Simulation summary

Formula & Symmetry & Case & Method & Remark & Result & experiment \\
\hline
KCuCrF$_6$ & P2$_1$/c, #14 & - & r2SCAN+U & - & calculated band gap E$_g$ 1.31 eV & - \\
Nb$_7$Au & P4/mmm, #123 & - & GFN1-xTB (tight binding) & - & stiffness matrix element C44 63.35 GPa; isotropic Poisson ratio (VRH) 0.348; polycrystalline P-wave velocity 4.122 km s⁻¹; isotropic aggregate V$_S$ 1.991 km s⁻¹; θ$_D$ from elastic constants 254.8 K & - \\
Ga$_2$S$_3$ & Imm2, #44 & 300 K & r2SCAN & - & median velocity of phonons carrying heat along the worst-conducting direction 1.7 km s⁻¹; median relaxation time of heat-carrying phonons along the lowest-κ direction 41 ps & - \\
Mg$_2$AgAlTe$_4$ & I$\bar{4}$2m, #121 & - & r2SCAN & - & lattice parameter along the a axis 6.427 Å; cell length c 12.47 Å; mass per unit volume 4.473 g/cc; avg. NN distance r$_{NN}$ 2.694 Å & - \\
LaNiSi & I4$_1$md, #109 & - & r2SCAN & - & incompressibility 97 GPa & - \\
Hf$_2$GeS$_4$Se$_2$ & Cm, #8 & under uniaxial strain of -1% in the [010] direction & vdW-DF & - & calculated band gap E$_g$ 0.23 eV & - \\
La4SiAsSe2 & P2/m & - & r2SCAN+rVV10 & - & reflectivity (450 nm) 31 %; reflectivity (550 nm) 27 %; reflectivity (633 nm) 27 %; reflectivity (650 nm) 27 % & - \\
La$_3$V$_2$N$_6$ & I4/mmm, #139 & - & r2SCAN & - & calculated band gap E$_g$ 0.00 eV & - \\
V5Si3 & I4/mcm & - & LAK & - & lattice parameter along the a axis 9.459 Å; cell length c 4.750 Å & a = 9.428, c = 4.756 Å (tetragonal, W5Si3 type, high-temperature phase) \\
GeTa$_2$O$_6$ & Cc, #9 & Ge interstitial & r2SCAN with HSE06 band edges & further charges may be stable & zero-phonon line for electron capture in charge state +4 1.85 eV; relaxation energy E$_{rel}$ (electron capture, initial charge +4) 0.73 eV; avg. phonon energy (e⁻ capture at q = +4) 59 meV; lower bound on the HR factor for electron capture at charge +4 12.2; peak emission energy E$_{em}$ for electron capture at charge +4 (if radiative) 1.12 eV & - \\
Ca4HfGe3O12 & P-1 & - & MACE-MPA-0 (machine-learned potential) & - & E$_f$ -2.69 eV atom⁻¹ & - \\
Sr2CaRhO6 & Fm-3m & - & r2SCAN & - & magnitude of the O quadrupole coupling constant 3.66 MHz; highest pure quadrupole resonance frequency of oxygen 1.10 MHz & - \\
stannite CuZn2GaSe4 & I-42m & - & HISS & - & calculated bandgap energy E$_g$ from HISS 2.32 eV; calculated HISS minimum direct gap minus fundamental gap 0.00 eV & - \\
Bi(TeO3)F & Pca21 & - & r2SCAN & - & average net Bader charge per Bi atom 2.13 e; average net Bader charge per Te atom 2.37 e; average net Bader charge per O atom -1.24 e; average net Bader charge per F atom -0.79 e & - \\
HfVBr$_6$ & R3, #146 & - & r2SCAN+U & the magnetic order is undecided & magnetic moment 0.38 Bohr magnetons per atom & - \\
Ho2Ni2In & Cmmm & - & r2SCAN & - & elastic stiffness constant C$_{44}$ 45.9 GPa; elastic stiffness constant C$_{55}$ 53.0 GPa; elastic stiffness constant C$_{66}$ 60.6 GPa & - \\
RbMnF$_4$·H$_2$O(10$\bar{1}$) surface & C2/c, #15 & outermost layer H, subsurface HO & r2SCAN+U & - & calculated E$_g$(surface) 2.12 eV & - \\
cubic SrZrO$_3$(110)/Sb$_2$Se$_3$(100) interface & - & - & r2SCAN+rVV10 with HSE06 band edges & - & valence band offset (film relative to the substrate) -1.43 eV; conduction band offset (film relative to the substrate) 2.08 eV & - \\
Ba$_{12}$PdAu$_6$ & R$\bar{3}$, #148 & - & r2SCAN & - & calculated band gap E$_g$ 0.00 eV & - \\
scheelite SrWO$_4$ & I4$_1$/a, #88 & - & strained cells' levels (r2SCAN, without spin-orbit coupling) & - & deformation potential constant E$_1$ for electrons 0.8 eV & - \\
rhombohedral In$_2$O$_3$ & - & ε$_{biax}$ = +1.5% in the (11$\bar{2}$0) plane, all other strains zero & r2SCAN & - & static k value 13.0 & - \\
Ni$_2$FeTe$_6$ & C2/m, #12 & - & r2SCAN+rVV10 & - & magnetic moment 0.00 Bohr magnetons per atom & - \\
CdIn5Sn2O12 & R3 & - & r2SCAN & - & E$_f$ -1.73 eV atom⁻¹ & - \\
Eu(OH)2·H2O & P21/m & - & r2SCAN & - & 1s-projected electron count per H site in the occupied bands 0.3; DOS-weighted average of E − E$_F$ over occupied H 1s states -10.11 eV & - \\